Simulation summary

With r2SCAN with spin–orbit coupling, we obtain for electrons in Li3BS3 in Pnma a max. power factor/τ (T = 300 K) of 10 ×10¹⁰ W/(m K² s), a max. power factor/τ (T = 600 K) of 20 ×10¹⁰ W/(m K² s) and a max. power factor/τ (T = 900 K) of 23 ×10¹⁰ W/(m K² s).

Calculations on a neutral Pt-on-Cu antisite in PtCuAl2 in Fm-3m (32-atom cell) with LDA yield a density of electronic states g(E) within roughly 0.4 eV on either side of the Fermi level of 0.224 states/eV per atom.

With r2SCAN0, we obtain for 1:2 ordered perovskite barium magnesium tantalum oxide a clamped-ion dielectric permittivity ε(∞) of 3.90.

Calculations on MgCd3S4 in R3m (-4.5% biaxial strain in the (10-10) plane) with HISS yield a calculated VBM–CBM gap of 2.87 eV.